Simulation summary

SrAlSb (Pnma)
functional: r2SCAN+rVV10
remark: metallic, and in good metals electrons carry most of the heat
bulk over shear modulus: 1.74
longitudinal sound speed: 4.13 km/s
transverse sound speed: 2.35 km/s
mean sound speed: 2.61 km/s
Debye temperature: 250 K
minimum lattice thermal conductivity: 0.51 W/(m K)

Cr2C (Pnnm)
functional: r2SCAN
remark: metallic, and in good metals electrons carry most of the heat
bulk over shear modulus: 1.21
longitudinal sound speed: 6.69 km/s
transverse sound speed: 4.20 km/s
mean sound speed: 4.62 km/s
Debye temperature: 627 K
minimum lattice thermal conductivity: 1.7 W/(m K)

lanthanum manganese zinc carbide (La2MnZnC) (P4/mmm, tetragonal)
functional: r2SCAN
remark: metallic, and in good metals electrons carry most of the heat
bulk over shear modulus: 1.68
longitudinal sound speed: 4.54 km/s
transverse sound speed: 2.61 km/s
mean sound speed: 2.90 km/s
Debye temperature: 307 K
minimum lattice thermal conductivity: 0.68 W/(m K)

Sc2Co3Si (P63/mmc)
functional: r2SCAN
remark: metallic, and in good metals electrons carry most of the heat
bulk over shear modulus: 2.10
longitudinal sound speed: 6.16 km/s
transverse sound speed: 3.33 km/s
mean sound speed: 3.71 km/s
Debye temperature: 460 K
minimum lattice thermal conductivity: 1.2 W/(m K)

manganese arsenide (Mn5As4) (I4/m, tetragonal)
functional: r2SCAN
remark: metallic, and in good metals electrons carry most of the heat
bulk over shear modulus: 1.55
longitudinal sound speed: 3.68 km/s
transverse sound speed: 2.17 km/s
mean sound speed: 2.40 km/s
Debye temperature: 273 K
minimum lattice thermal conductivity: 0.65 W/(m K)

CaRh2Ga3 intermetallic (Cmcm, orthorhombic)
functional: r2SCAN
remark: metallic, and in good metals electrons carry most of the heat
bulk over shear modulus: 2.44
longitudinal sound speed: 4.62 km/s
transverse sound speed: 2.38 km/s
mean sound speed: 2.66 km/s
Debye temperature: 303 K
minimum lattice thermal conductivity: 0.76 W/(m K)